crystal; space group; case; method; remark; result
tetragonal Al4Ag; I4/mmm; -; r²SCAN+rVV10; doubtful; density of states within about 0.4 eV of the Fermi level 0.319 states/eV per atom
Ti4GeSi7; P4mm; -; rev-vdW-DF2; -; density of states within about 0.4 eV of the Fermi level 0.834 states/eV per atom
Y5Zr3N8; R-3m; -; PBEsol; -; "density of states within about 0.4 eV of the Fermi level 0.210 states/eV per atom; shear modulus (Hill average) 152.6 GPa; Young's modulus (Hill average) 367.8 GPa; elastic constant C11 404.8 GPa; elastic constant C12 102.1 GPa; elastic constant C13 115.0 GPa"
tetragonal SnGaAg2Sr; I4mm; -; r²SCAN+rVV10; -; density of states within about 0.4 eV of the Fermi level 0.409 states/eV per atom
AuCu3-type Tl3Y; -; on the lattice of UTl3; r²SCAN-L; -; density of states within about 0.4 eV of the Fermi level 0.507 states/eV per atom
TaNbIr6; P-6m2; 1 + 1 superlattice; PBEsol; -; density of states within about 0.4 eV of the Fermi level 0.400 states/eV per atom
rocksalt ZrN; -; -; r²SCAN+D3(BJ)-ATM; -; density of states within about 0.4 eV of the Fermi level 0.311 states/eV per atom
rhombohedral Ni3Co3Ru2Ta2Ti2; R3m; 1 + 1 superlattice; HSEsol; -; density of states within about 0.4 eV of the Fermi level 0.758 states/eV per atom
tetragonal Sn5Mg2; P4/mbm; -; r2SCAN; doubtful; density of states within about 0.4 eV of the Fermi level 0.427 states/eV per atom
NbIrCu4; F-43m; -; PBEsol; -; density of states within about 0.4 eV of the Fermi level 0.362 states/eV per atom
trigonal PtHf3Se8; P-3m1; -4.5% biaxial strain in the (0001) plane; rev-vdW-DF2; -; "density of states within about 0.4 eV of the Fermi level 0.189 states/eV per atom; energy relative to the unstrained cell 47.33 meV/atom; mean in-plane stress, positive in tension -6.988 GPa"
Fe8Co2Si; C2/m; -; HSEsol; -; "density of states within about 0.4 eV of the Fermi level 0.306 states/eV per atom; spin polarisation near the Fermi level -31.57 %; largest spin moment on one atom 3.063 μB"
rhombohedral AgPd3Ca2; R-3m; -; HSE06; -; density of states within about 0.4 eV of the Fermi level 0.303 states/eV per atom
Mg3ZnN; Pm-3m; -; MGGAC; -; density of states within about 0.4 eV of the Fermi level 0.273 states/eV per atom
hexagonal In6YLa; P-6m2; neutral Y antisite on the In site (site 2 of 2), 24-atom cell; r2SCAN; -; density of states within about 0.4 eV of the Fermi level 0.425 states/eV per atom
hexagonal Nb2CP; P6_3/mmc; -; LAK; -; density of states within about 0.4 eV of the Fermi level 0.314 states/eV per atom
Ca2Pt3InAl4; P-4m2; neutral In interstitial, 30-atom cell; rev-vdW-DF2; -; density of states within about 0.4 eV of the Fermi level 0.429 states/eV per atom
hexagonal RuNbGe; P-6m2; neutral Ru antisite on the Nb site, 36-atom cell; r2SCAN; -; density of states within about 0.4 eV of the Fermi level 0.496 states/eV per atom
Pt5Ru2Al7; Cmmm; -; PBEsol; -; density of states within about 0.4 eV of the Fermi level 0.339 states/eV per atom
orthorhombic W4TiCN4; Amm2; -; r2SCAN; -; density of states within about 0.4 eV of the Fermi level 0.325 states/eV per atom
tetragonal TiSeS; P-4m2; 2 + 2 superlattice; r2SCAN; -; density of states within about 0.4 eV of the Fermi level 0.200 states/eV per atom
monoclinic NbTaC; Cm; -; LAK; -; density of states within about 0.4 eV of the Fermi level 0.372 states/eV per atom
orthorhombic Nb5B6; Cmmm; +1.5% uniaxial strain along [010], other dimensions held; PBEsol; -; "density of states within about 0.4 eV of the Fermi level 0.295 states/eV per atom; energy relative to the unstrained cell 3.911 meV/atom; uniaxial stress, positive in tension 7.958 GPa"
tetragonal Al6MoZr; P4/mmm; neutral Mo vacancy, 32-atom cell; r2SCAN; -; density of states within about 0.4 eV of the Fermi level 0.259 states/eV per atom
rhombohedral GaRuSr2; R3m; Al at the Ga position, 25% Al; PBEsol; -; density of states within about 0.4 eV of the Fermi level 0.683 states/eV per atom
hexagonal ZnAuTi4C2; P-6m2; Sn at the Zn position, 1 in 4; r²SCAN+SOC; -; density of states within about 0.4 eV of the Fermi level 0.586 states/eV per atom
rhombohedral ordered PdGa0.25Al0.75; R3; neutral Al antisite on the Ga site, 32-atom cell; WC; -; density of states within about 0.4 eV of the Fermi level 0.275 states/eV per atom
trigonal MoZrS2Te2; P3m1; -; HSEsol; -; density of states within about 0.4 eV of the Fermi level 0.215 states/eV per atom
LaPt4Ag; F-43m; Au substituting for Ag, 1 in 4; LDA (VWN); -; density of states within about 0.4 eV of the Fermi level 0.582 states/eV per atom
tetragonal Al6VTa; P4/mmm; Ge at the Al position (next to 8 Al and 4 V), 4.17% Ge; PBEsol; -; density of states within about 0.4 eV of the Fermi level 0.310 states/eV per atom
trigonal ordered ZrS0.75Se0.5Te0.75; P3m1; -; r²SCAN+rVV10; -; density of states within about 0.4 eV of the Fermi level 0.395 states/eV per atom
tetragonal ordered Hf0.5Ti2.5Fe2Ni; I4/mmm; -; r2SCAN; -; "density of states within about 0.4 eV of the Fermi level 0.846 states/eV per atom; highest zone-centre vibration of the computed cell 319.8 cm⁻¹; energy of mixing from Hf3Fe2Ni and Ti3Fe2Ni in the P4/mmm structure 22.98 meV/atom"